At the r2SCAN with spin–orbit coupling level, Ga4B6O15 in R3 shows a spin-splitting energy ΔE (VB) of 2 meV and a conduction band spin-splitting energy of 0.00 meV.